1. orthorhombic BrHgI in Cmc2<sub>1</sub>, no. 36: rev-vdW-DF2 volume of the conventional unit cell (12 atoms) 430.1 Å³
2. tetragonal Co<sub>2</sub>O<sub>4</sub>RbSr in I-4, no. 82: r²SCAN+U cell volume V 237.8 Å³, number of formula units Z 2, volume per atom 14.86 Å³
3. orthorhombic CdFeTl<sub>5</sub> in Ama2, no. 40: PBEsol volume of the conventional unit cell 686.3 Å³, number of formula units Z 4, volume per atom 24.51 Å³
4. monoclinic Se<sub>2</sub>Y in C2/m, no. 12: HSE06 volume of the unit cell (12 atoms) 317.5 Å³
5. α-N<sub>4</sub>Si<sub>3</sub>: PBEsol unit cell volume 294.9 Å³, number of formula units Z 4
6. tetragonal Cu<sub>4</sub>S<sub>3</sub>Tl in P4/mmm, no. 123: r2SCAN volume of the unit cell (8 atoms) 140.0 Å³
7. orthorhombic Al<sub>3</sub>GaN<sub>2</sub>PSb in Amm2, no. 38: r2SCAN cell volume V 262.0 Å³, number of atoms in the cell 16
8. CdI2-type HfSe<sub>2</sub>: optB88-vdW cell volume V (3 atoms) 77.21 Å³